HfTiMoPd (P4mm) by r2SCAN → cell parameter a 3.249 Å, lattice parameter c 6.386 Å, D_calc 10.56 g/cc, mean nearest-neighbor separation 2.766 Å, shortest bond length from Hf to its first coordination sphere 2.826 Å, longest Hf–X distance (X = first-shell neighbor) 3.315 Å
10H-ZnS (P63mc), -2.4% biaxial strain in the (0001) plane by r2SCAN → cell parameter a 3.718 Å, lattice parameter c 31.61 Å, D_calc 4.275 g/cc, mean nearest-neighbor separation 2.305 Å, shortest bond length from S to its first coordination sphere 2.304 Å, longest S–X distance (X = first-shell neighbor) 2.326 Å [experiment: unstrained ZnS (phase not stated): density 4.08 g/cm³ (CVD material); unstrained ZnS (wurtzite 10H, P63mc): a = 3.824, c = 31.2 Å]